Crystal, Symmetry, System, Functional, Remark, ΔHf [eV/atom]
stannite-type Cu2CdSiTe4, -, -, DFT (PBEsol), -, -0.14
Ti3Sb2(PO4)6, R3, -, DFT (r2SCAN), -, -2.45
Zr3Sb, Pm-3m, -, DFT (PBEsol), -, -0.47
Mn2RuGa3, P4/mmm, -, DFT (LDA), doubtful: it includes the strain energy of another functional's geometry, 0.00
In2TiO5, Pnma, -, DFT (r2SCAN), -, -2.40
Lu3InO4F4, P1, -, DFT (r2SCAN), -, -3.67
FeZn2Al, I4/mmm, -, DFT (r2SCAN), -, -0.08
ScZrRu2, Fm-3m, -, DFT (PBEsol), -, -0.63
ordered Ba0.5Ca0.5CO3, P21/m, -, DFT (r2SCAN), -, -2.44
Na2CdSnCl6, R3, -, vdW-DF2, -, -1.61
CuAg, P-3m1, -, DFT (r2SCAN), -, 0.12
La2IrCuAs2O2, P-4m2, -, DFT (r2SCAN), -, -1.96
Zn7Sn, Fm-3m, -, DFT (PBEsol), -, 0.11
Sc4AuAg2Cd, R-3m, -, optB88-vdW, doubtful: it includes the strain energy of another functional's geometry, -0.45
TlGd(PO4)2, I-4m2, -, DFT (r2SCAN), -, -2.48
Y5CuIn4, P4/mmm, -, DFT (r2SCAN), -, -0.54
BaPtInSn2, Imm2, -, DFT (r2SCAN), -, -0.73
CdZnSiTe4, I-4, -, DFT (r2SCAN), -, -0.35
Ba2Sr3Ca6, Immm, -, DFT (r2SCAN), -, 0.06
CaLa2Zn6, P6/mmm, -, DFT (PBEsol), -, -0.30
Mg14AgSn, P4/mmm, -, DFT (r2SCAN), -, -0.03
C26H10N4S4, P-1, -, rVV10, -, 0.08
LaAlSi2, P-3m1, -, MS2, doubtful: it includes the strain energy of another functional's geometry, -0.49
Al0.938Ti0.062N, P63mc, random mixed crystal, DFT (r2SCAN), -, -1.59
CaPtGa4, Cmcm, -, DFT (r2SCAN), -, -0.62
La3LuNi4Sn2, Amm2, -, hybrid DFT (HSE06), doubtful: it includes the strain energy of another functional's geometry, -0.58
LaAgZnAl2, Imm2, -, PET-MAD-S 1.6 (machine-learned potential), -, -0.44
Nb3CoAl3Ge2, P-62m, -, DFT (r2SCAN), -, -0.40
ScRu2P2, I4/mmm, -, DFT (r2SCAN), -, -1.05
C14H17FO4, P-1, -, r2SCAN+rVV10, -, -0.36
Ca2YAu2AgIn3, Amm2, -, r2SCAN+SOC, doubtful: it includes the strain energy of another functional's geometry, -0.71
C10H10N2S6Zn, C2/c, -, r2SCAN+rVV10, -, -0.06